Task: estimate the MPB, on r2SCAN with the gap of G0W0 from r2SCAN result for B3 beryllium telluride (gap: G0W0).
Answer: shortest wavelength at which a waveguide's dispersion is anomalous 564 nm